{"formula": "CrLaSrS4", "sg": "I4mm, tetragonal", "xc": "r2SCAN+rVV10", "net moment [μB/atom]": 0.00}
{"formula": "V2O5 (divanadium pentoxide)", "sg": "P4/n, tetragonal", "xc": "r²SCAN", "calculated band gap [eV]": 1.51, "expt.": "V2O5 (Pmmn): band gap 2.3 eV"}
{"formula": "Rb2ZrO3", "sg": "Cmcm", "xc": "r²SCAN", "volume [Å³/atom]": 19.6}
{"formula": "B2O3 (diboron trioxide)", "sg": "C2, monoclinic", "xc": "r2SCAN+rVV10", "net moment [μB/atom]": 0.00}
{"formula": "ZnAl2", "sg": "P-3m1", "xc": "PBEsol with the coupling to phonons", "Sommerfeld coefficient γ [mJ/(mol K²)]": 4.17}
{"formula": "Mn2MgBa3O6", "sg": "C2, monoclinic", "xc": "r²SCAN", "density [g/cm³]": 5.20, "energy above competing phases [meV/atom]": 38, "cohesive energy [eV/atom]": 5.16}
{"formula": "D022 niobium trialuminide", "xc": "r²SCAN", "density of states within about 0.2 eV of the Fermi level [states/eV per atom]": 0.116}
{"formula": "Fe3CoO6", "sg": "P-1, triclinic", "xc": "r2SCAN+U", "density [g/cm³]": 5.33, "energy above competing phases [meV/atom]": 40}
{"formula": "Al2Ba3N4", "sg": "Pnna, orthorhombic", "xc": "r²SCAN", "electronic permittivity": 5.96, "lowest optical vibration at Γ [cm⁻¹]": 27, "highest vibration at Γ, with the longitudinal shift [cm⁻¹]": 716, "mean frequency of the polar vibrations [cm⁻¹]": 48}
{"formula": "FeK2IO6", "sg": "Fm-3m, cubic", "xc": "r2SCAN+U", "net moment [μB/atom]": 0.00}
{"formula": "LiBeBO3", "sg": "P-6c2", "xc": "r²SCAN", "density [g/cm³]": 2.44, "energy above competing phases [meV/atom]": 69, "cohesive energy [eV/atom]": 5.98}
{"formula": "FeNiSn", "sg": "F-43m", "xc": "r²SCAN", "density [g/cm³]": 7.83, "energy above competing phases [meV/atom]": 150, "cohesive energy [eV/atom]": 4.18, "states at Fermi level [per eV per atom]": 0.45}
{"formula": "Ta2SrCs2O7", "sg": "I4/mmm, tetragonal", "xc": "r2SCAN+rVV10", "bulk modulus [GPa]": 86}
{"formula": "Zn12Pd5Ca2", "sg": "Cm, monoclinic", "xc": "r²SCAN", "density [g/cm³]": 7.64, "energy above competing phases [meV/atom]": 31, "cohesive energy [eV/atom]": 2.68, "states at Fermi level [per eV per atom]": 0.36}
{"formula": "Ba2MgAl3", "sg": "R-3m", "xc": "r2SCAN, for the best-conducting or the mean polarisation", "energy of the lowest plasmon for the best-conducting or the mean polarisation [eV]": 10.54}
{"formula": "α-ZnP2O6", "sg": "C2/c", "xc": "r²SCAN", "density [g/cm³]": 3.63, "energy above competing phases [meV/atom]": -37, "cohesive energy [eV/atom]": 5.03, "expt.": "ZnP2O6 (amorphous): density 2.88 g/cm³ (melt-quenched glass)"}
{"formula": "CsTaP2O8", "sg": "R-3, rhombohedral", "xc": "r²SCAN", "net moment [μB/atom]": 0.00}
{"formula": "Pd3Ca", "sg": "Pm-3m, cubic", "xc": "r²SCAN", "calculated band gap [eV]": 0.00}
{"formula": "cubic perovskite AgMgF3", "sg": "Pm-3m", "xc": "HSE", "energy of formation [eV/atom]": -2.65}
{"formula": "Fe2Al", "sg": "P-3m1", "xc": "r²SCAN", "density [g/cm³]": 6.24, "energy above competing phases [meV/atom]": 92, "cohesive energy [eV/atom]": 4.44, "states at Fermi level [per eV per atom]": 0.93}
{"formula": "Rb2KYF6", "sg": "Fm-3m", "xc": "HSE", "calculated least direct gap [eV]": 8.24}
{"formula": "Al4Ni3", "sg": "C2/m, monoclinic", "xc": "GGA-PBEsol", "remark": "doubtful: it includes the strain energy of another functional's geometry", "energy of formation [eV/atom]": -0.41}
{"formula": "FeMnO2", "sg": "P-3m1, trigonal", "xc": "r2SCAN+U+rVV10", "net moment [μB/atom]": 0.00}
{"formula": "BaP8", "sg": "C2/m, monoclinic", "xc": "r²SCAN", "energy of formation [eV/atom]": -0.30}
{"formula": "Re3Al", "sg": "Cmcm", "case": "Ga substituting for Al, 1 in 6", "xc": "LAK", "remark": "doubtful: it includes the strain energy of another functional's geometry", "substitution energy [eV]": 0.40}
{"formula": "Rb2SF6", "sg": "R3m, rhombohedral", "xc": "r²SCAN", "net moment [μB/atom]": 0.00}
{"formula": "CuEu2S3", "sg": "Cmcm, orthorhombic", "xc": "GGA-PBE", "density [g/cm³]": 5.80, "energy above competing phases [meV/atom]": -48, "cohesive energy [eV/atom]": 4.36, "states at Fermi level [per eV per atom]": 1.36, "expt.": "CuEu2S3 (orthorhombic, Pnma): density 5.85 g/cm³ (X-ray density)"}
{"formula": "Cr2SrK2O8", "sg": "R-3m, rhombohedral", "xc": "r2SCAN+rVV10", "energy of formation [eV/atom]": -2.39}
{"formula": "Zn3Te", "sg": "Pm-3m", "xc": "r2SCAN+rVV10", "width of the hyperbolic range of photon energy [eV]": 0.00, "chroma C*": 6, "lightness L*": 88, "redness a*": 4, "yellowness b*": 4, "least plasma energy over polarisations [eV]": 8.99}
{"formula": "Rb2NaRhF6", "sg": "Fm-3m", "xc": "LDA", "mean electron mass [m_e]": 1.81}
{"formula": "V4O5", "sg": "I4/m", "xc": "r2SCAN linear response, Monte Carlo", "Néel temperature by linear response [K]": 357}
{"formula": "CaP2Br2", "sg": "P21, monoclinic", "xc": "r2SCAN+rVV10", "energy of formation [eV/atom]": -1.35}